compound  symmetry  method  result
MoRu3  P63/mmc  r²SCAN  cell volume (8 atoms) 111.8 Å³
BiReO5  P21  r2SCAN+rVV10  conventional cell volume (14 atoms) 222.0 Å³
orthorhombic C5H3At2N  Fmm2, orthorhombic  optB88-vdW  unit cell volume (44 atoms) 728.4 Å³; volume per atom 16.56 Å³
monoclinic Hf3Ti3Mo2Ga4  C2/m, monoclinic  HSE06  unit cell volume 407.1 Å³; number of formula units Z 2; volume per atom 16.96 Å³
orthorhombic AlPO4  Pnma, orthorhombic  r²SCAN  unit cell volume 236.2 Å³; number of formula units Z 4; volume per atom 9.840 Å³
rhombohedral CsNi4S4  R-3m, rhombohedral  GGA-PBE  unit cell volume (hexagonal axes) 1177 Å³; number of formula units Z 6
rhombohedral NaLa2Y  R-3m, rhombohedral  r²SCAN  unit cell volume (hexagonal axes) 445.2 Å³; number of atoms in the cell 12
rhombohedral AcCd2BiO6  R3, rhombohedral  GGA-PBEsol  unit-cell volume (hexagonal axes) 455.5 Å³; number of formula units Z 3
tetragonal Zr3Au  P4/mmm, tetragonal  PET-OMAD-S (machine-learned potential)  volume of the conventional unit cell 83.19 Å³; number of formula units Z 1; volume per atom 20.80 Å³
orthorhombic SbBN2  Cmm2, orthorhombic  optB88-vdW  unit cell volume 110.7 Å³; number of atoms in the cell 8
monoclinic Sb2SSeTe  P21/m, monoclinic  LDA  unit cell volume 272.2 Å³; number of formula units Z 2
rhombohedral Mn3Fe2Ni2  R3m, rhombohedral  r²SCAN  unit cell volume (hexagonal axes) 215.6 Å³; number of formula units Z 3